DFT results

[vdW-DF3-opt2] In2LaO6Y in Pmn21: orientationally averaged effective hole mass (harmonic average) = 1.155 m_0
[HSE06] Cl4Li2Mn in I-4: orientationally averaged effective hole mass (harmonic average) = 2.398 m_0, highest spin moment of any atom = 4.544 μB